K$_2$Au$_2$SnS$_4$ [P-1], V$_{\mathrm{S}}$ defect, Wyckoff 2i, x = 0.21, y = 0.5, z = 0.26, growth conditions giving the defect its lowest formation energy
functional: r2SCAN+rVV10 with HSE06 band edges
remark: further charges may be stable
formation energy with Fermi level at valence band top (charge +2): -0.33 eV
formation energy with Fermi level at valence band top (charge +1): 0.83 eV
formation energy with Fermi level at valence band top (charge 0): 1.07 eV

Li$_4$WO$_5$ [P-1], Li$_{\mathrm{i}}$ defect, optimal growth conditions for forming the defect
functional: r2SCAN with HSE06 band edges
remark: further charges may be stable
formation energy with Fermi level at valence band top (charge +1): -3.03 eV
formation energy with Fermi level at valence band top (charge 0): 0.85 eV

SiSeS [Cmmm], F$_{\mathrm{Se}}$ defect, optimal growth conditions for forming the defect
functional: r2SCAN+rVV10 with HSE06 band edges
formation energy with Fermi level at valence band top (charge +1): 0.50 eV
formation energy with Fermi level at valence band top (charge 0): 1.65 eV
formation energy with Fermi level at valence band top (charge -1): 3.80 eV

AgMg$_2$GaS$_4$ [I-42m], Li$_{\mathrm{Mg}}$ defect, optimal growth conditions for forming the defect
functional: r2SCAN with HSE06 band edges
remark: further charges may be stable
formation energy with Fermi level at valence band top (charge +1): 1.17 eV
formation energy with Fermi level at valence band top (charge 0): 0.93 eV
formation energy with Fermi level at valence band top (charge -1): 1.78 eV

K$_2$GeAs$_2$ [Ibam], Pm$_{\mathrm{K}}$ defect, optimal growth conditions for forming the defect
functional: r2SCAN+rVV10 with HSE06 band edges
formation energy with Fermi level at valence band top (charge +2): 1.17 eV

beta-Si$_3$N$_4$ [P6$_3$/m], Mn$_{\mathrm{i}}$ defect, optimal growth conditions for forming the defect
functional: r2SCAN with HSE06 band edges
formation energy with Fermi level at valence band top (charge +2): -2.12 eV
formation energy with Fermi level at valence band top (charge 0): 4.93 eV
formation energy with Fermi level at valence band top (charge -1): 10.41 eV
formation energy with Fermi level at valence band top (charge -2): 15.73 eV
formation energy with Fermi level at valence band top (charge -3): 20.17 eV

Ba$_3$Hf$_2$O$_7$ [I4/mmm], H$_{\mathrm{i}}$ defect, optimal growth conditions for forming the defect
functional: r2SCAN with HSE06 band edges
formation energy with Fermi level at valence band top (charge +1): -1.62 eV
formation energy with Fermi level at valence band top (charge -1): 4.92 eV

matlockite-type SrClF [P4/nmm], Sr vacancy, in the growth that favours it most
functional: r2SCAN with HSE06 band edges
formation energy with Fermi level at valence band top (charge +2): 3.31 eV
formation energy with Fermi level at valence band top (charge +1): 3.97 eV
formation energy with Fermi level at valence band top (charge 0): 4.75 eV
formation energy with Fermi level at valence band top (charge -1): 6.61 eV
formation energy with Fermi level at valence band top (charge -2): 8.03 eV

Rb$_2$Te$_3$ [Pnma], H$_{\mathrm{i}}$ defect, optimal growth conditions for forming the defect
functional: r2SCAN+rVV10 with HSE06 band edges
formation energy with Fermi level at valence band top (charge +1): 1.04 eV
formation energy with Fermi level at valence band top (charge 0): 1.60 eV
formation energy with Fermi level at valence band top (charge -1): 2.17 eV

BaCu$_6$Ge$_2$S$_8$ [Pbcm], Cu$_{\mathrm{Ba}}$ defect, optimal growth conditions for forming the defect
functional: r2SCAN with HSE06 band edges
formation energy with Fermi level at valence band top (charge 0): 1.83 eV
formation energy with Fermi level at valence band top (charge -1): 1.92 eV
formation energy with Fermi level at valence band top (charge -2): 4.18 eV
formation energy with Fermi level at valence band top (charge -3): 5.83 eV

Y$_3$CuGeSe$_7$ [P6$_3$], Y$_{\mathrm{Cu}}$ defect, optimal growth conditions for forming the defect
functional: r2SCAN with HSE06 band edges
remark: further charges may be stable
formation energy with Fermi level at valence band top (charge +2): -0.26 eV
formation energy with Fermi level at valence band top (charge 0): 3.48 eV

SrTiO$_3$ [Imma], O$_{\mathrm{i}}$ defect, optimal growth conditions for forming the defect
functional: r2SCAN with HSE06 band edges
remark: further charges may be stable; By its imaginary polar vibration the perfect crystal would distort at 0 K, and these numbers are for the undistorted form
formation energy with Fermi level at valence band top (charge 0): 2.83 eV
formation energy with Fermi level at valence band top (charge -1): 5.27 eV
formation energy with Fermi level at valence band top (charge -2): 7.07 eV

magnesite (MgCO$_3$) [R-3c], Cu$_{\mathrm{i}}$ defect, optimal growth conditions for forming the defect
functional: r2SCAN with HSE06 band edges
remark: further charges may be stable
formation energy with Fermi level at valence band top (charge +1): 0.68 eV
formation energy with Fermi level at valence band top (charge 0): 6.02 eV
formation energy with Fermi level at valence band top (charge -1): 11.71 eV

TiSn$_3$O$_8$ [Immm], V$_{\mathrm{Ti}}$ defect, optimal growth conditions for forming the defect
functional: r2SCAN with HSE06 band edges
remark: further charges may be stable
formation energy with Fermi level at valence band top (charge +2): 6.85 eV
formation energy with Fermi level at valence band top (charge +1): 7.28 eV
formation energy with Fermi level at valence band top (charge 0): 8.50 eV
formation energy with Fermi level at valence band top (charge -1): 10.50 eV
formation energy with Fermi level at valence band top (charge -2): 12.19 eV
formation energy with Fermi level at valence band top (charge -3): 13.71 eV

InSiTe$_3$ [P-31m], V$_{\mathrm{Si}}$ defect, optimal growth conditions for forming the defect
functional: r2SCAN+rVV10 with HSE06 band edges
remark: further charges may be stable
formation energy with Fermi level at valence band top (charge +2): 0.20 eV
formation energy with Fermi level at valence band top (charge +1): 0.90 eV
formation energy with Fermi level at valence band top (charge 0): 1.54 eV
formation energy with Fermi level at valence band top (charge -1): 2.42 eV
formation energy with Fermi level at valence band top (charge -2): 2.91 eV

TaON [C2/m], W on Ta's site, site 4i at 0.19 0 0.8, in the growth that favours it most
functional: r2SCAN with HSE06 band edges
formation energy with Fermi level at valence band top (charge -1): 4.33 eV

Hf$_3$O$_3$N$_2$ [Cm], C$_{\mathrm{N}}$ defect, at (0.56, 0, 0.36) on Wyckoff site 2a, growth optimized to form this defect
functional: r2SCAN with HSE06 band edges
remark: further charges may be stable
formation energy with Fermi level at valence band top (charge +1): 2.07 eV
formation energy with Fermi level at valence band top (charge 0): 3.15 eV
formation energy with Fermi level at valence band top (charge -1): 4.67 eV

AcBi3S6 [P21/m], Eu on Bi's site, site 2e at 0.81 0.25 0.52, in the growth that favours it most
functional: r2SCAN+rVV10 with HSE06 band edges
formation energy with Fermi level at valence band top (charge 0): 0.34 eV
formation energy with Fermi level at valence band top (charge -1): 1.42 eV
formation energy with Fermi level at valence band top (charge -2): 3.65 eV

Sb$_2$S$_3$ [C2/m], Mn$_{\mathrm{Sb}}$ defect, Wyckoff 4i, x = 0.13, y = 0, z = 0.49, growth conditions giving the defect its lowest formation energy
functional: r2SCAN+rVV10 with HSE06 band edges
remark: further charges may be stable
formation energy with Fermi level at valence band top (charge -1): 1.38 eV
formation energy with Fermi level at valence band top (charge -3): 4.84 eV
formation energy with Fermi level at valence band top (charge -4): 6.25 eV

scheelite-type LuVO$_4$ [I4$_1$/a], vanadium antisite on the lutetium site, optimal growth conditions for forming the defect
functional: r2SCAN with HSE06 band edges
remark: further charges may be stable
formation energy with Fermi level at valence band top (charge 0): 1.37 eV
formation energy with Fermi level at valence band top (charge -1): 4.65 eV

RbCdCl$_3$ [Pnma], In$_{\mathrm{Cd}}$ defect, optimal growth conditions for forming the defect
functional: r2SCAN+rVV10 with HSE06 band edges
remark: further charges may be stable
formation energy with Fermi level at valence band top (charge +1): -2.86 eV
formation energy with Fermi level at valence band top (charge 0): 0.81 eV
formation energy with Fermi level at valence band top (charge -1): 4.38 eV

rutile GeO$_2$, Cl$_{\mathrm{O}}$ defect, optimal growth conditions for forming the defect
functional: r2SCAN with HSE06 band edges
remark: further charges may be stable
formation energy with Fermi level at valence band top (charge 0): 5.02 eV

BaAl$_4$S$_7$ [Pmn2$_1$], K$_{\mathrm{Ba}}$ defect, optimal growth conditions for forming the defect
functional: r2SCAN with HSE06 band edges
formation energy with Fermi level at valence band top (charge +3): 0.03 eV
formation energy with Fermi level at valence band top (charge +2): 0.80 eV
formation energy with Fermi level at valence band top (charge 0): 0.83 eV
formation energy with Fermi level at valence band top (charge -1): 1.71 eV

10H-ZnS, Zn$_{\mathrm{S}}$ defect, at (0, 0, 0.28) on Wyckoff site 2a, growth optimized to form this defect
functional: r2SCAN with HSE06 band edges
formation energy with Fermi level at valence band top (charge +2): -0.66 eV
formation energy with Fermi level at valence band top (charge +1): 1.08 eV
formation energy with Fermi level at valence band top (charge 0): 3.04 eV
formation energy with Fermi level at valence band top (charge -1): 5.93 eV
formation energy with Fermi level at valence band top (charge -2): 9.36 eV